{"compound": "Ru3Al2B2", "space_group": "Cmmm, orthorhombic", "method": "r²SCAN", "vibrational entropy at 50 K [J/(mol K)]": 7.7, "vibrational entropy at 100 K [J/(mol K)]": 34.3, "vibrational entropy at 200 K [J/(mol K)]": 95.9, "vibrational entropy at 298 K [J/(mol K)]": 147.7, "vibrational entropy at 600 K [J/(mol K)]": 256.2, "vibrational entropy at 1000 K [J/(mol K)]": 341.6}
{"compound": "Rb3AuSi4", "space_group": "Pmmn, orthorhombic", "method": "r²SCAN", "vibrational entropy at 50 K [J/(mol K)]": 69.6, "vibrational entropy at 100 K [J/(mol K)]": 148.8, "vibrational entropy at 200 K [J/(mol K)]": 255.2, "vibrational entropy at 298 K [J/(mol K)]": 326.4, "vibrational entropy at 600 K [J/(mol K)]": 460.8, "vibrational entropy at 1000 K [J/(mol K)]": 561.6}
{"compound": "BaCu2O4", "space_group": "I41/a", "method": "r²SCAN", "vibrational entropy at 50 K [J/(mol K)]": 12.6, "vibrational entropy at 100 K [J/(mol K)]": 42.0, "vibrational entropy at 200 K [J/(mol K)]": 100.8, "vibrational entropy at 298 K [J/(mol K)]": 150.5, "vibrational entropy at 600 K [J/(mol K)]": 256.2, "vibrational entropy at 1000 K [J/(mol K)]": 341.6}
{"compound": "Fe7Co", "space_group": "Im-3m, cubic", "method": "r²SCAN", "vibrational entropy at 50 K [J/(mol K)]": 8.0, "vibrational entropy at 100 K [J/(mol K)]": 44.8, "vibrational entropy at 200 K [J/(mol K)]": 134.4, "vibrational entropy at 298 K [J/(mol K)]": 202.4, "vibrational entropy at 600 K [J/(mol K)]": 334.4, "vibrational entropy at 1000 K [J/(mol K)]": 434.4}
{"compound": "Ni8GeSi7", "space_group": "P-1, triclinic", "method": "r²SCAN", "vibrational entropy at 50 K [J/(mol K)]": 14, "vibrational entropy at 100 K [J/(mol K)]": 83, "vibrational entropy at 200 K [J/(mol K)]": 246, "vibrational entropy at 298 K [J/(mol K)]": 378, "vibrational entropy at 600 K [J/(mol K)]": 637, "vibrational entropy at 1000 K [J/(mol K)]": 837}
{"compound": "Co5Ga3", "space_group": "Cmmm, orthorhombic", "method": "r²SCAN", "vibrational entropy at 50 K [J/(mol K)]": 11.2, "vibrational entropy at 100 K [J/(mol K)]": 59.2, "vibrational entropy at 200 K [J/(mol K)]": 157.6, "vibrational entropy at 298 K [J/(mol K)]": 228.0, "vibrational entropy at 600 K [J/(mol K)]": 362.4, "vibrational entropy at 1000 K [J/(mol K)]": 462.4}
{"compound": "TiSnO3", "space_group": "P21/m, monoclinic", "method": "r²SCAN+rVV10", "vibrational entropy at 50 K [J/(mol K)]": 11.5, "vibrational entropy at 100 K [J/(mol K)]": 33.5, "vibrational entropy at 200 K [J/(mol K)]": 76.5, "vibrational entropy at 298 K [J/(mol K)]": 112.0, "vibrational entropy at 600 K [J/(mol K)]": 187.5, "vibrational entropy at 1000 K [J/(mol K)]": 248.5}
{"compound": "Na5TlF8", "space_group": "I-4", "method": "r²SCAN", "vibrational entropy at 50 K [J/(mol K)]": 31, "vibrational entropy at 100 K [J/(mol K)]": 108, "vibrational entropy at 200 K [J/(mol K)]": 266, "vibrational entropy at 298 K [J/(mol K)]": 385, "vibrational entropy at 600 K [J/(mol K)]": 615, "vibrational entropy at 1000 K [J/(mol K)]": 791}
{"compound": "SrAg2SnS4", "space_group": "I222, orthorhombic", "method": "r²SCAN", "vibrational entropy at 50 K [J/(mol K)]": 58.4, "vibrational entropy at 100 K [J/(mol K)]": 133.6, "vibrational entropy at 200 K [J/(mol K)]": 241.6, "vibrational entropy at 298 K [J/(mol K)]": 313.6, "vibrational entropy at 600 K [J/(mol K)]": 448.8, "vibrational entropy at 1000 K [J/(mol K)]": 549.6}
{"compound": "CaGa2As2O7", "space_group": "R32", "method": "r²SCAN", "vibrational entropy at 50 K [J/(mol K)]": 28, "vibrational entropy at 100 K [J/(mol K)]": 82, "vibrational entropy at 200 K [J/(mol K)]": 184, "vibrational entropy at 298 K [J/(mol K)]": 266, "vibrational entropy at 600 K [J/(mol K)]": 445, "vibrational entropy at 1000 K [J/(mol K)]": 590}
{"compound": "LuY7O12", "space_group": "I212121", "method": "r²SCAN", "vibrational entropy at 50 K [J/(mol K)]": 20, "vibrational entropy at 100 K [J/(mol K)]": 88, "vibrational entropy at 200 K [J/(mol K)]": 254, "vibrational entropy at 298 K [J/(mol K)]": 400, "vibrational entropy at 600 K [J/(mol K)]": 710, "vibrational entropy at 1000 K [J/(mol K)]": 956}
{"compound": "takedaite (Ca3(BO3)2)", "method": "r²SCAN", "vibrational entropy at 50 K [J/(mol K)]": 10, "vibrational entropy at 100 K [J/(mol K)]": 42, "vibrational entropy at 200 K [J/(mol K)]": 119, "vibrational entropy at 298 K [J/(mol K)]": 186, "vibrational entropy at 600 K [J/(mol K)]": 334, "vibrational entropy at 1000 K [J/(mol K)]": 462, "observed": "standard entropy 183.7 J/(mol K) (298 K)"}
{"compound": "AuCrSe4", "space_group": "P2/m", "method": "r²SCAN", "vibrational entropy at 50 K [J/(mol K)]": 26.4, "vibrational entropy at 100 K [J/(mol K)]": 76.8, "vibrational entropy at 200 K [J/(mol K)]": 158.4, "vibrational entropy at 298 K [J/(mol K)]": 213.0, "vibrational entropy at 600 K [J/(mol K)]": 315.0, "vibrational entropy at 1000 K [J/(mol K)]": 390.6}
{"compound": "KRuO4", "space_group": "I41/a, tetragonal", "method": "r²SCAN", "vibrational entropy at 50 K [J/(mol K)]": 23.4, "vibrational entropy at 100 K [J/(mol K)]": 63.0, "vibrational entropy at 200 K [J/(mol K)]": 124.8, "vibrational entropy at 298 K [J/(mol K)]": 168.6, "vibrational entropy at 600 K [J/(mol K)]": 258.6, "vibrational entropy at 1000 K [J/(mol K)]": 331.2}
{"compound": "Ho3GaS6", "space_group": "Cmc21, orthorhombic", "method": "r²SCAN", "vibrational entropy at 50 K [J/(mol K)]": 33, "vibrational entropy at 100 K [J/(mol K)]": 102, "vibrational entropy at 200 K [J/(mol K)]": 223, "vibrational entropy at 298 K [J/(mol K)]": 310, "vibrational entropy at 600 K [J/(mol K)]": 476, "vibrational entropy at 1000 K [J/(mol K)]": 602}
{"compound": "YMnGeO5", "space_group": "P-1, triclinic", "method": "r²SCAN+U", "vibrational entropy at 50 K [J/(mol K)]": 8.0, "vibrational entropy at 100 K [J/(mol K)]": 33.6, "vibrational entropy at 200 K [J/(mol K)]": 95.2, "vibrational entropy at 298 K [J/(mol K)]": 148.8, "vibrational entropy at 600 K [J/(mol K)]": 266.4, "vibrational entropy at 1000 K [J/(mol K)]": 363.2}
{"compound": "LiSbF6", "space_group": "R-3, rhombohedral", "method": "r²SCAN", "vibrational entropy at 50 K [J/(mol K)]": 17.6, "vibrational entropy at 100 K [J/(mol K)]": 55.2, "vibrational entropy at 200 K [J/(mol K)]": 128.0, "vibrational entropy at 298 K [J/(mol K)]": 187.2, "vibrational entropy at 600 K [J/(mol K)]": 310.4, "vibrational entropy at 1000 K [J/(mol K)]": 408.0}
{"compound": "MgGa2S4", "space_group": "R-3m", "method": "r²SCAN+rVV10", "vibrational entropy at 50 K [J/(mol K)]": 15.4, "vibrational entropy at 100 K [J/(mol K)]": 53.2, "vibrational entropy at 200 K [J/(mol K)]": 128.8, "vibrational entropy at 298 K [J/(mol K)]": 186.9, "vibrational entropy at 600 K [J/(mol K)]": 301.0, "vibrational entropy at 1000 K [J/(mol K)]": 388.5}
{"compound": "Cs5AuBr4", "space_group": "I4/mmm", "method": "r²SCAN+rVV10", "vibrational entropy at 50 K [J/(mol K)]": 174, "vibrational entropy at 100 K [J/(mol K)]": 325, "vibrational entropy at 200 K [J/(mol K)]": 492, "vibrational entropy at 298 K [J/(mol K)]": 590, "vibrational entropy at 600 K [J/(mol K)]": 764, "vibrational entropy at 1000 K [J/(mol K)]": 891}
{"compound": "spinel CdRh2O4", "method": "r²SCAN", "vibrational entropy at 50 K [J/(mol K)]": 8.4, "vibrational entropy at 100 K [J/(mol K)]": 31.5, "vibrational entropy at 200 K [J/(mol K)]": 81.2, "vibrational entropy at 298 K [J/(mol K)]": 127.4, "vibrational entropy at 600 K [J/(mol K)]": 231.0, "vibrational entropy at 1000 K [J/(mol K)]": 315.7}
{"compound": "Suzuki-type Na6MnCl8", "method": "r²SCAN+U", "vibrational entropy at 50 K [J/(mol K)]": 50, "vibrational entropy at 100 K [J/(mol K)]": 178, "vibrational entropy at 200 K [J/(mol K)]": 387, "vibrational entropy at 298 K [J/(mol K)]": 526, "vibrational entropy at 600 K [J/(mol K)]": 782, "vibrational entropy at 1000 K [J/(mol K)]": 970}
{"compound": "NiIrF6", "space_group": "R-3, rhombohedral", "method": "r²SCAN+U", "vibrational entropy at 50 K [J/(mol K)]": 13.6, "vibrational entropy at 100 K [J/(mol K)]": 48.8, "vibrational entropy at 200 K [J/(mol K)]": 121.6, "vibrational entropy at 298 K [J/(mol K)]": 182.4, "vibrational entropy at 600 K [J/(mol K)]": 306.4, "vibrational entropy at 1000 K [J/(mol K)]": 404.8}
{"compound": "Zn2SeS", "space_group": "P-4m2, tetragonal", "method": "r²SCAN", "vibrational entropy at 50 K [J/(mol K)]": 14.8, "vibrational entropy at 100 K [J/(mol K)]": 44.4, "vibrational entropy at 200 K [J/(mol K)]": 94.8, "vibrational entropy at 298 K [J/(mol K)]": 130.4, "vibrational entropy at 600 K [J/(mol K)]": 197.6, "vibrational entropy at 1000 K [J/(mol K)]": 247.6}
{"compound": "trigonal Te", "space_group": "P3121, trigonal", "method": "r²SCAN+rVV10", "vibrational entropy at 50 K [J/(mol K)]": 10.6, "vibrational entropy at 100 K [J/(mol K)]": 23.5, "vibrational entropy at 200 K [J/(mol K)]": 39.4, "vibrational entropy at 298 K [J/(mol K)]": 49.1, "vibrational entropy at 600 K [J/(mol K)]": 66.4, "vibrational entropy at 1000 K [J/(mol K)]": 79.1, "observed": "standard entropy 11.88 cal/(mol K) (hexagonal)"}
{"compound": "SrV4O10", "space_group": "P-1, triclinic", "method": "r²SCAN+U", "vibrational entropy at 50 K [J/(mol K)]": 15, "vibrational entropy at 100 K [J/(mol K)]": 63, "vibrational entropy at 200 K [J/(mol K)]": 174, "vibrational entropy at 298 K [J/(mol K)]": 272, "vibrational entropy at 600 K [J/(mol K)]": 489, "vibrational entropy at 1000 K [J/(mol K)]": 669}
{"compound": "Cu2GeTe3", "space_group": "Imm2", "method": "r²SCAN+rVV10", "vibrational entropy at 50 K [J/(mol K)]": 39.6, "vibrational entropy at 100 K [J/(mol K)]": 99.0, "vibrational entropy at 200 K [J/(mol K)]": 186.6, "vibrational entropy at 298 K [J/(mol K)]": 242.4, "vibrational entropy at 600 K [J/(mol K)]": 345.0, "vibrational entropy at 1000 K [J/(mol K)]": 421.2, "observed": "Cu2GeTe3 (phase not stated): standard entropy 236 J/(mol K) (298 K, EMF)"}
{"compound": "Cu6SnWS8", "space_group": "F-43m", "method": "r²SCAN", "vibrational entropy at 50 K [J/(mol K)]": 58, "vibrational entropy at 100 K [J/(mol K)]": 168, "vibrational entropy at 200 K [J/(mol K)]": 357, "vibrational entropy at 298 K [J/(mol K)]": 494, "vibrational entropy at 600 K [J/(mol K)]": 760, "vibrational entropy at 1000 K [J/(mol K)]": 960}
{"compound": "vacancy-ordered double perovskite Rb2PdCl6", "space_group": "Fm-3m, cubic", "method": "r²SCAN+rVV10", "vibrational entropy at 50 K [J/(mol K)]": 55.8, "vibrational entropy at 100 K [J/(mol K)]": 138.6, "vibrational entropy at 200 K [J/(mol K)]": 260.1, "vibrational entropy at 298 K [J/(mol K)]": 342.0, "vibrational entropy at 600 K [J/(mol K)]": 494.1, "vibrational entropy at 1000 K [J/(mol K)]": 607.5}
{"compound": "HfPdGa", "space_group": "P-62c, hexagonal", "method": "r²SCAN", "vibrational entropy at 50 K [J/(mol K)]": 13.2, "vibrational entropy at 100 K [J/(mol K)]": 41.4, "vibrational entropy at 200 K [J/(mol K)]": 84.9, "vibrational entropy at 298 K [J/(mol K)]": 112.8, "vibrational entropy at 600 K [J/(mol K)]": 164.1, "vibrational entropy at 1000 K [J/(mol K)]": 201.9}
{"compound": "Cs2NaMn(CN)6", "space_group": "P21/c, monoclinic", "method": "r²SCAN", "vibrational entropy at 50 K [J/(mol K)]": 80, "vibrational entropy at 100 K [J/(mol K)]": 179, "vibrational entropy at 200 K [J/(mol K)]": 334, "vibrational entropy at 298 K [J/(mol K)]": 448, "vibrational entropy at 600 K [J/(mol K)]": 675, "vibrational entropy at 1000 K [J/(mol K)]": 858}
{"compound": "LiVCl4", "space_group": "P-1, triclinic", "method": "r²SCAN+U+rVV10", "vibrational entropy at 50 K [J/(mol K)]": 14.4, "vibrational entropy at 100 K [J/(mol K)]": 51.0, "vibrational entropy at 200 K [J/(mol K)]": 121.2, "vibrational entropy at 298 K [J/(mol K)]": 172.8, "vibrational entropy at 600 K [J/(mol K)]": 272.4, "vibrational entropy at 1000 K [J/(mol K)]": 347.4}
{"compound": "CoAs2O6", "space_group": "P-31m, trigonal", "method": "r²SCAN+U", "vibrational entropy at 50 K [J/(mol K)]": 4.5, "vibrational entropy at 100 K [J/(mol K)]": 24.3, "vibrational entropy at 200 K [J/(mol K)]": 77.4, "vibrational entropy at 298 K [J/(mol K)]": 129.6, "vibrational entropy at 600 K [J/(mol K)]": 255.6, "vibrational entropy at 1000 K [J/(mol K)]": 362.7}